Crystal	Symmetry	Method	Result	experiment
C26H24N2NiO2S4	P-1	r2SCAN+rVV10	band gap pressure coefficient -20.4 meV/GPa; theoretical band gap volume deformation potential 0.23 eV; theoretical hydrostatic deformation potential of the lowest direct gap (dE/d ln V) 0.24 eV; bulk modulus −V(∂P/∂V) 11.4 GPa	-
La<sub>2</sub>AuGaTe<sub>5</sub>	Cmc2<sub>1</sub>, No. 36	r2SCAN+rVV10	band gap pressure coefficient -89.6 meV/GPa; theoretical band gap volume deformation potential 3.73 eV; theoretical hydrostatic deformation potential of the lowest direct gap (dE/d ln V) 3.64 eV; bulk modulus −V(∂P/∂V) 41.6 GPa	-
CaSc2Te4	Imma	r2SCAN+rVV10	band gap pressure coefficient -60.9 meV/GPa; theoretical band gap volume deformation potential 2.51 eV; theoretical hydrostatic deformation potential of the lowest direct gap (dE/d ln V) 2.51 eV; bulk modulus −V(∂P/∂V) 41.3 GPa	-
Rh<sub>2</sub>O<sub>3</sub>(III)	-	r²SCAN	band gap pressure coefficient 5.2 meV/GPa; theoretical band gap volume deformation potential -1.34 eV; theoretical hydrostatic deformation potential of the lowest direct gap (dE/d ln V) -1.24 eV; bulk modulus −V(∂P/∂V) 258 GPa	-
Cs8Ni3O8	C2/m	r2SCAN+U+rVV10	band gap pressure coefficient -21.6 meV/GPa; theoretical band gap volume deformation potential 0.47 eV; theoretical hydrostatic deformation potential of the lowest direct gap (dE/d ln V) 0.44 eV; log-log slope of magnetic moment versus volume 0.06; bulk modulus −V(∂P/∂V) 21.9 GPa	-
Zr<sub>2</sub>MoO<sub>6</sub>	P-1, No. 2	r2SCAN+U	band gap pressure coefficient -0.7 meV/GPa; theoretical band gap volume deformation potential 0.16 eV; theoretical hydrostatic deformation potential of the lowest direct gap (dE/d ln V) 0.25 eV; log-log slope of magnetic moment versus volume 0.22; bulk modulus −V(∂P/∂V) 224 GPa	-
Bi<sub>2</sub>FeInO<sub>6</sub>	R3, No. 146	r2SCAN+U	band gap pressure coefficient -5.0 meV/GPa; theoretical band gap volume deformation potential 0.47 eV; theoretical hydrostatic deformation potential of the lowest direct gap (dE/d ln V) 0.65 eV; log-log slope of magnetic moment versus volume 0.03; bulk modulus −V(∂P/∂V) 94.3 GPa	-
Ba<sub>3</sub>Sr<sub>3</sub>Sb<sub>2</sub>P<sub>4</sub>	P-62m, No. 189	r2SCAN+rVV10	band gap pressure coefficient 0.2 meV/GPa; theoretical band gap volume deformation potential -0.01 eV; theoretical hydrostatic deformation potential of the lowest direct gap (dE/d ln V) 0.54 eV; bulk modulus −V(∂P/∂V) 40.8 GPa	-
K<sub>2</sub>ZnO<sub>2</sub>	Ibam, No. 72	r²SCAN	band gap pressure coefficient 90.5 meV/GPa; theoretical band gap volume deformation potential -4.67 eV; theoretical hydrostatic deformation potential of the lowest direct gap (dE/d ln V) -4.67 eV; bulk modulus −V(∂P/∂V) 51.6 GPa	-
C14H15ClO2S	P-1	r2SCAN+rVV10	band gap pressure coefficient -90.9 meV/GPa; theoretical band gap volume deformation potential 1.16 eV; theoretical hydrostatic deformation potential of the lowest direct gap (dE/d ln V) 0.98 eV; bulk modulus −V(∂P/∂V) 12.8 GPa	-
KAlAs<sub>2</sub>O<sub>7</sub>	P-1, No. 2	r²SCAN	band gap pressure coefficient 55.4 meV/GPa; theoretical band gap volume deformation potential -3.00 eV; theoretical hydrostatic deformation potential of the lowest direct gap (dE/d ln V) -3.05 eV; bulk modulus −V(∂P/∂V) 54.1 GPa	-
gadolinium gallium garnet (Gd<sub>3</sub>Ga<sub>5</sub>O<sub>12</sub>)	-	r²SCAN	band gap pressure coefficient 35.0 meV/GPa; theoretical band gap volume deformation potential -6.08 eV; theoretical hydrostatic deformation potential of the lowest direct gap (dE/d ln V) -6.08 eV; log-log slope of magnetic moment versus volume 0.02; bulk modulus −V(∂P/∂V) 174 GPa	bulk modulus 171.9 GPa (garnet, single crystal, 298 K, Hill average of single-crystal constants, adiabatic, ultrasonic pulse)